{"formula": "bcc strontium (Sr)", "experiment": "Sr (Fm-3m): linear thermal expansion coefficient 22.5 10⁻⁶/K (298 K), Grüneisen parameter 1, heat capacity 26.4 J/(mol K) (298 K), standard entropy 55 J/(mol K) (298 K)", "xc": "PET-OMAD-S (machine-learned potential)", "mean linear thermal expansion coefficient at 300 K [10⁻⁶/K]": 32.02, "mean Grüneisen parameter at 300 K": 1.391, "heat capacity at constant pressure at 300 K [J/(mol K)]": 25.66, "entropy at 298.15 K [J/(mol K)]": 52.91}